We ran r²SCAN+rVV10 on ordered SrSe₀.₅S₀.₅ (space group No. 166) and found that its shear modulus is 33.3 GPa, its Young's modulus is 81.9 GPa, its Poisson ratio is 0.23, its density is 4.13 g/cm³, its hydrostatic bulk modulus is 50.3 GPa and its universal anisotropy index is 0.61.
We ran r²SCAN with HSE06 band edges on the F vacancy in Ba₃NF₃ (space group No. 11) (site 2e at 0.65 0.25 0.61, in equilibrium with the phases into which the crystal would decompose) (remark: further charges may be stable) and found that its formation energy with Fermi level at valence band top (charge +1) is -0.90 eV, its formation energy with Fermi level at valence band top (charge 0) is 0.42 eV and its formation energy with Fermi level at valence band top (charge -1) is 3.24 eV.
We ran DFT-r2SCAN on CV₂ (space group No. 164) and found that its lattice constant a is 2.877 Å, its lattice constant c is 4.501 Å, its density is 5.861 g/cm³, its mean distance to the nearest neighbour is 2.017 Å and its mean distance from V to its 3 nearest neighbours is 2.017 Å. As measured, it has a = 2.9, c = 4.587 Å (Mo2C type) and a density of 5.75 g/cm³ (Mo2C type, x-ray).
We ran DFT-r2SCAN on Zr₆Au₅In (space group No. 71) and found that its states at the Fermi level is 0.80 per eV per atom.
We ran r²SCAN+rVV10 on LiPtCl₄ (space group No. 15) and found that its field gradient Vzz (Li) is 0.039 ×10²¹ V/m², its field gradient's asymmetry (Li) is 0.00, its quadrupole coupling size (Li) is 0.038 MHz and its highest NQR line (Li) is 0.019 MHz.
We ran DFT-r2SCAN on RhSbP (space group No. 14) (at 300 K) and found that its median free path (heat carriers) is 150 nm, its median speed (heat carriers) is 3.1 km/s and its median lifetime (heat carriers) is 42 ps.
We ran r²SCAN+DMFT at 600 K with a fixed double counting on LiFe₂AlSi₂ (space group No. 99) (double counting: fixed, bands: r2scan, kelvin: 600) and found that its magnetic ions' share of the states at the poorer edge of the gap by DMFT, taken as 0 if there is no gap or a wide band sets it is 0.00 %.
We ran DFT-r2SCAN on CaGeO₃ (space group No. 15) and found that its calculated least direct gap is 3.95 eV.